Simulation summary

Formula, Space group, System, Method, Remark, Result
CsCdScSe3, P21/m, -, r2SCAN+rVV10, -, EFG Vzz (Sc) 1.16 ×10²¹ V/m²; η of the EFG at Sc 0.78; modulus of the scandium nuclear quadrupole coupling e²Qq/h 6.20 MHz; max. NQR freq. (Sc) 1.24 MHz
C6H18Si2Se, C2/c, -, rVV10, -, calculated energy gap 3.9 eV
Tl5Br2F3, C2/m, -, r2SCAN+rVV10, -, conduction-band effective mass at 16° from the normal to the (001) plane 0.55 m0; me*[010] 0.75 m0; electron effective mass in a direction tilted 16 degrees from the a axis 0.87 m0
RbAg2Be2F7, R32, -, r2SCAN meta-GGA, -, conduction-band effective mass parallel to the ab plane 0.75 m0; electron effective mass along [001] 1.7 m0
C8H5NiS5, P21, at 1.5 gigapascals, r2SCAN+D3(BJ), -, max. atomic spin moment ms 0.451 μ_B
LiCuSO4, I-4, -, DFT (PBEsol), -, electron effective mass 0.57 m0
Mg2RhIrO6, R3, at a temperature of 300 K, r2SCAN meta-GGA, -, wavenumber below which modes carry 50% of the heat in a polycrystal with 100 nm grains 97 cm⁻¹; wavenumber below which modes carry 90% of the heat in a polycrystal with 100 nm grains 197 cm⁻¹
TiIr2Al, I4/mmm, -, PET-OMat-S (machine-learned potential), -, G_Hill 102.3 GPa; Hill Young's modulus EH 266.7 GPa; elastic stiffness constant C11 330.5 GPa; elastic stiffness constant C12 180.3 GPa; elastic stiffness constant C13 173.8 GPa; elastic stiffness constant C33 319.5 GPa
YRh on a diamond(100) substrate, -, -, r2SCAN meta-GGA, -, areal energy density of the interface 2.82 J/m²
MnZnSn4, I4/mcm, -, r2SCAN meta-GGA, -, mean atomic volume 22 A^3/atom
Fe2(SeO4)3 (ferric selenate), R-3, -, r2SCAN+U, -, effective density of states in the valence band at 300 K 1.5e+21 cm⁻³; energy offset ΔE to the next same-spin valence band 0.00 eV; separation of the valence-band edges of the two spin channels 0.06 eV
"cubic LaCd(110) on InSe(0001) (P63/mmc), lattice match 2", -, -, r2SCAN+rVV10, -, shortest interatomic distance across the interface 2.67 Å; dipole potential step across the interface -1.72 eV
NaCeIrH6, F-43m, -, r2SCAN meta-GGA, -, reflectivity for light of wavelength 450 nm 11 %; reflectivity for light of wavelength 550 nm 15 %; reflectivity for light of wavelength 633 nm 23 %; reflectivity for light of wavelength 650 nm 23 %
PNF2, Cmc21, -, r2SCAN+rVV10 and r2SCAN, signs depend on the cell's orientation, piezoelectric constant e15 -0.01 C m⁻²; piezoelectric constant e24 -0.03 C m⁻²; piezoelectric constant e31 -0.02 C m⁻²; piezoelectric constant e32 -0.03 C m⁻²; piezoelectric constant e33 0.29 C m⁻²
Rh6FeIr, P-3m1, -, PBEsol+DMFT, -, maximum long-time d-shell magnetic moment in the paramagnetic phase 2.782 μ_B; largest instantaneous d-shell moment m_inst 2.975 μ_B
AgCo(SeO3)2, Pna21, -, r2SCAN+U, -, heat of formation -0.9 eV per atom
Ba2MgBiSb, Cmc21, -, r2SCAN+rVV10, -, electron DOS mass mde 0.46 m0; conduction band effective density of states Nc at 300 K 7.9e+18 cm⁻³; energy separation to the next conduction band 0.69 eV; mh 0.64 m0; hole density-of-states effective mass 0.69 m0; effective density of states in the valence band at 300 K 1.4e+19 cm⁻³
Li2CaHfF8, I-4, -, r2SCAN meta-GGA, -, electronic part of the relative permittivity (εel) 2.24; ionic part of the relative permittivity 5.31; RI 1.50; Δn 0.022; sub-bandgap reflectance 0.039; electronic polarizability αe 9.48 Å³ per formula unit
LiMg2GaSe4, Pmn21, -, r2SCAN+rVV10, -, calculated energy gap 3.0 eV
trigonal La2O2Se(0001) on monoclinic ZnSiO3(100), -, -, r2SCAN+rVV10, -, work of separation per unit area 1.33 J/m²; shortest interatomic distance across the interface 1.87 Å; dipole potential step across the interface -0.37 eV
ordered Mg0.7Zn0.3, P63mc, -, r2SCAN meta-GGA, -, distance between the nearest magnesium and zinc atoms 2.74 Å
ordered Bi2Te2.5Se0.5, C2/m, negative charge carriers (e⁻), HSE06 + spin-orbit coupling, -, absolute Seebeck coefficient S(T = 300 K) at doping level N = 1e+18 cm⁻³ -22 μV K⁻¹; absolute Seebeck coefficient S(T = 300 K) at doping level N = 1e+19 cm⁻³ -22 μV K⁻¹; absolute Seebeck coefficient S(T = 300 K) at doping level N = 1e+20 cm⁻³ -24 μV K⁻¹; absolute Seebeck coefficient S(T = 300 K) at doping level N = 1e+21 cm⁻³ -24 μV K⁻¹
cubic LaS(100) on hexagonal CuAlO2(10-10), -, -, r2SCAN+rVV10, this method failed a lab check: work of separation, work of separation per unit area 1.18 J/m²
InPuCl4, C2/c, -, r2SCAN+U, -, distance between the nearest plutonium and chlorine atoms 2.69 Å; distance between the nearest indium and chlorine atoms 2.94 Å
HfCrGe, Pnma, -, r2SCAN meta-GGA, -, n(Ge 4p) per atom summed over filled states 3.2; normalized first moment of the occupied Ge 4p projected density of states about EF -3.36 eV
CeAgH2Br8, P-1, -, r2SCAN+rVV10, -, n(Ag 4d) per atom summed over filled states 9.6; centre of gravity of the occupied Ag 4d states with respect to the top of the valence band -3.32 eV; n(Ce 5d) per atom summed over filled states 2.0; n(Ce 4f) per atom summed over filled states 1.0; centre of gravity of the occupied Ce 4f states with respect to the top of the valence band -0.96 eV; n(H 1s) per atom summed over filled states 0.5
InPSe2S2, P1, -, r2SCAN meta-GGA, -, r²SCAN bandgap excluding SOC 2.25 eV
BeCd3TeSe3, R3m, -, DFT (PBEsol), -, hole eff. mass (directional harmonic avg.) 0.281 m0
ZnGaAlTe2Se2, P1, -, r2SCAN+rVV10 shifted to the HSE06 gap, -, n∞ 2.69; electronic part of the relative permittivity (εel) 7.25; 589 nm refractive index 2.96; long-wavelength refractive-index anisotropy 0.055; refractive-index anisotropy at 589 nm 0.103; direct-transition absorption onset at α = 1 × 10⁴ cm⁻¹ 2.65 eV
ordered Mg0.5Zn0.5Se, P-4m2, "Zn_Mg, at the defect's most favorable μ limit", r2SCAN+rVV10 with HSE06 band edges, -, formation energy (EF = Eg/2) -0.04 eV
Ca5AuSn4, P4/mmm, -, r2SCAN meta-GGA, -, "ε″ (interband, 3 eV) 8.7; ε″ (interband, 5 eV) 6.1"
KEuMo2O8 (potassium europium double molybdate), P-1, -, r2SCAN meta-GGA, -, rms displacement of Mo along the a axis at 298 K 0.083 Å; rms vibrational amplitude of Mo in the b direction at 298 K 0.094 Å; u_rms of Mo along c at 298 K 0.090 Å; rms displacement of O along the a axis at 298 K 0.110 Å; rms vibrational amplitude of O in the b direction at 298 K 0.114 Å; u_rms of O along c at 298 K 0.115 Å